First-principles data

compound & symmetry & system & method & remark & heat of solution ΔH_sol from the pure element [eV] \\
\hline
Mo₂C (molybdenum hemicarbide) & P-31m, No. 162 & dilute O substitutional on C & r2SCAN & with a chemical potential of -0.34 eV for the replaced atom & -1.46 \\
TiCuGe & Pnma, No. 62 & dilute B substitutional on Ge & r2SCAN & with a chemical potential of -0.27 eV for the replaced atom & 0.34 \\